compound	space group	functional	ΔE_f per F atom (RPA) [eV]
PbSiF6	R-3	derived from the RPA on formation and cohesion (on r2SCAN's orbitals)	-4.07